Simulation summary

formula & space group & method & result \\
\hline
double perovskite Y₂CoMnO₆ & - & r2SCAN+U & mean linear thermal expansivity at 1000 K 9.9 ppm/°C; mean linear thermal expansivity at 1300 K 10.0 ppm/°C \\
monoclinic Pd₅As & C2/m, monoclinic & DFT-r2SCAN & plasma frequency 3.54 eV; root mean square (RMS) electron velocity on the Fermi surface 3.85 ×10⁵ m/s; ρ_0λ product 15.9 ×10⁻¹⁶ Ω m²; ω_p,min 3.39 eV; ω_p,max 3.72 eV; resistivity × MFP along the best axis 14.5 ×10⁻¹⁶ Ω m² \\
tetragonal PdAu₂In & P4/mmm, tetragonal & SCAN & density of states within about 0.2 eV of the Fermi energy 0.410 states/eV per atom; average Fermi velocity 7.316 10⁵ m/s \\
cubic Li₆CaCl₈ & Fm-3m, cubic & DFT-r2SCAN & energy above the convex hull 34 meV/atom; cohesive energy 3.63 eV per atom; calculated density 2.13 g/cm^3 \\